Calculated properties

Calculations on CaAlO(BO3) (Ccc2) with r2SCAN meta-GGA yield a computed logarithmic volume derivative of the minimum direct bandgap of -5.27 eV and a bulk modulus of 93.5 GPa.